Calculated properties

| formula | symmetry | case | functional | frequency below which heat is carried (50%) [cm-1] | frequency below which heat is carried (90%) [cm-1] |
|---|---|---|---|---|---|
| Mg30MnFeO32 | Pmmm | at T = 600 K | r2SCAN+U | 95 | 324 |
| PtSeS | P3m1 | at T = 600 K | r2SCAN+rVV10 | 76 | 122 |
| CsRbSnTeS2 | C2/m | at T = 300 K | r2SCAN+rVV10 | 23 | 71 |
| BaIn2O4 | P2_1/m | at T = 300 K | r²SCAN | 55 | 179 |
| DyOF | R-3m | at 300 K | r²SCAN | 69 | 187 |